Simulation summary

compound	space group	method	remark	result
CoFeP₂	Pmn2₁, no. 31	DFT-r2SCAN	-	cell volume (Z = 2) 89.28 Å³
Al₂Co₂FePtTi₂	P4̄m2, no. 115	DFT-r2SCAN	doubtful	cell volume 104.0 Å³; number of atoms in the cell 8
BiClO₂Zn	P4mm, no. 99	DFT-r2SCAN	-	cell volume (Z = 1) 89.60 Å³
Ba₂Cl₆Ra	Immm, no. 71	r2SCAN+rVV10	-	cell volume 596.2 Å³; number of atoms in the cell 18
MoSb	P6₃/mmc, no. 194	DFT-r2SCAN	-	cell volume (4 atoms) 85.46 Å³
Mo	Fm3̄m, no. 225	DFT-PBE	-	cell volume (4 atoms) 64.38 Å³
In₃La	Pm3̄m, no. 221	DFT-PBEsol	-	cell volume 104.1 Å³; number of atoms in the cell 4
HfTa₃	P4/mmm, no. 123	DFT-PBEsol	-	cell volume 73.68 Å³; number of formula units Z 1